Calculated properties

PBE0 run on HfZrO4 (No. 7), Sc substituting for Hf next to Ti substituting for Hf, ordered arrangement of the alloy atoms (remark: the host may rearrange around Sc_Hf–Ti_Hf(+1); the host may rearrange around Sc_Hf–Ti_Hf(+2)) finished: ε(+2/+1) − Ev = 0.81 eV
r²SCAN+rVV10 with HSE06 band edges run on BiInTeS2 (No. 11), Bi-on-In antisite (remark: further charges may be stable) finished: ε(+2/0) − Ev = 0.64 eV, Ec − ε(+2/0) = 0.97 eV
DD-RSH-CAM run on Nb2Se9 (P-1), F on Se's site, site 2i at 0.23 0.43 0.09 finished: ε(0/−1) − Ev = 0.71 eV, Ec − ε(0/−1) = 0.93 eV
r²SCAN with HSE06 band edges run on gamma-BiB3O6, Sn substituting for Bi finished: ε(+1/0) − Ev = 1.54 eV, Ec − ε(+1/0) = 3.39 eV, ε(0/−1) − Ev = 2.16 eV, Ec − ε(0/−1) = 2.78 eV
DD-RSH-CAM run on Ca8AsP3I4 (No. 166), P vacancy defect (remark: further charges may be stable) finished: ε(+3/+2) − Ev = 0.20 eV, Ec − ε(+3/+2) = 2.55 eV, ε(+2/+1) − Ev = 1.16 eV, Ec − ε(+2/+1) = 1.59 eV
r²SCAN with HSE06 band edges run on tetragonal YNbO4, Nb-on-Y antisite (remark: further charges may be stable) finished: ε(+2/+1) − Ev = 3.47 eV, Ec − ε(+2/+1) = 1.99 eV, Ec − ε(+1/0) = 1.40 eV
r²SCAN with HSE06 band edges run on Ag10Si3S11 (No. 2), N substituting for S, site multiplicity 2, Wyckoff letter i, coordinates 0.48, 0.4, 0.43 finished: ε(0/−1) − Ev = 0.06 eV, Ec − ε(0/−1) = 1.95 eV
hybrid DFT (HSE06) run on ZnO, oxygen divacancy finished: ε(+2/0) − Ev = 1.79 eV, Ec − ε(+2/0) = 0.74 eV